| compound | symmetry | functional | bulk modulus B<sub>0</sub> [GPa] |
|---|---|---|---|
| Hf2CoCuSn2 | P3m1 | r²SCAN | 127 |